Computed values

Q: What does r²SCAN+rVV10 give for TeO2 (tellurium dioxide) (#40)?
A: The unit cell volume is 181.9 Å³ and the number of formula units Z is 4.

Q: What does HSEsol give for Rb4Ge(P2S6)2 (C2/c)?
A: The unit cell volume is 2327 Å³ and the number of atoms in the cell is 84.

Task: estimate the PBEsol result for RbCo3O6 (#12).
Answer: unit cell volume (20 atoms) 266.3 Å³

Q: What does r2SCAN give for TiTaWN3 (#6)?
A: The unit cell volume (12 atoms) is 122.6 Å³ and the volume per atom is 10.22 Å³.

Task: estimate the r²SCAN+U result for CoRuF6 (#2).
Answer: unit cell volume 100.2 Å³ and number of formula units Z 1

Q: What does HSE06 give for Hf3WCo2Ge3 (#38)?
A: The unit cell volume (Z = 2) is 281.2 Å³.

Q: What does PET-MAD-S 1.6 (machine-learned potential) give for Al2Se5 (#87)?
A: The unit cell volume is 354.2 Å³ and the number of atoms in the cell is 14.

Task: estimate the r²SCAN+D3(BJ)-ATM result for AgZnAsSe4 (#82).
Answer: unit cell volume (14 atoms) 339.9 Å³

Q: What does r²SCAN+rVV10 give for Cu3NbSe2S2 (#111)?
A: The unit cell volume is 337.3 Å³ and the number of atoms in the cell is 16.

Task: estimate the LDA result for MnNi7 (#225).
Answer: unit cell volume 327.4 Å³, number of formula units Z 4 and volume per atom 10.23 Å³

Task: estimate the r2SCAN result for Cs2ZnAlAs2I (#119).
Answer: unit cell volume (Z = 2) 442.4 Å³ and volume per atom 31.60 Å³

Task: estimate the r2SCAN result for RuCoAl4 (#139).
Answer: unit cell volume (12 atoms) 189.3 Å³